Simulation summary

C12H8Cl2MnN4 (P21/c) by r²SCAN+rVV10 and HSE06 => static dielectric constant 4.3
Sr3LaTa3O11(O2) (P1) by r2SCAN => static dielectric constant 37.6
Sr3Ba3B2P2O6 (P-6m2) by r²SCAN+D3(BJ) => static dielectric constant 13.0
AlBaSi4O3N5 (Cmc21) by r2SCAN => static dielectric constant 13.2